Simulation summary

PBE run on Ga2NAs (#115) finished: cell volume = 68.52 Å³, number of formula units Z = 1
PBE run on YSc3Cu4 (Im-3m) finished: unit cell volume (16 atoms) = 292.2 Å³, volume per atom = 18.26 Å³
r2SCAN+rVV10 run on C13H10BrNO (P21) finished: volume of the unit cell = 520.5 Å³, number of formula units Z = 2, volume per atom = 10.01 Å³
SevenNet-0 (machine-learned potential) run on CuGePTe (#160) finished: cell volume (hexagonal axes, 12 atoms) = 283.4 Å³
PET-OMat-S (machine-learned potential) run on BaHg2As2 (#139) finished: unit-cell volume (10 atoms) = 282.5 Å³
LDA run on TiO3 (P63/mmc) finished: cell volume V = 108.4 Å³, number of formula units Z = 2, volume per atom = 13.55 Å³
SevenNet-0 (machine-learned potential) run on Cd3PBi (Cmme) (remark: doubtful: it relaxed to a cell whose proportions differ from the given one's by over 8%) finished: unit cell volume (20 atoms) = 538.2 Å³
PET-OMAD-S+D3(BJ) (machine-learned potential) run on Sc3AlN4 (#123) finished: cell volume = 82.24 Å³, number of formula units Z = 1, volume per atom = 10.28 Å³
r2SCAN run on Ba2Mg3Pt2 (C2/m) finished: conventional cell volume (14 atoms) = 371.1 Å³
PET-OMat-S (machine-learned potential) run on VNbAs2Cl2 (P2/m) finished: unit cell volume (6 atoms) = 126.5 Å³
BEEF-vdW run on Ir5ZnAl4 (P4/mmm) finished: unit-cell volume (10 atoms) = 138.4 Å³
LDA run on LaGeBi2 (#123) finished: volume of the conventional unit cell = 106.7 Å³, number of atoms in the cell = 4
WC run on Co2C (Pnnm) finished: unit-cell volume (Z = 2) = 53.51 Å³, volume per atom = 8.918 Å³
vdW-DF-cx run on SrCaN (#166) finished: unit cell volume (hexagonal axes) = 463.5 Å³, number of atoms in the cell = 18
vdW-DF3-opt1 run on ZrV2C2 (#166) finished: volume of the unit cell (hexagonal axes) = 174.7 Å³, number of formula units Z = 3, volume per atom = 11.64 Å³
r2SCAN run on ZrHgSe2 (#160) finished: cell volume (hexagonal axes, 12 atoms) = 347.3 Å³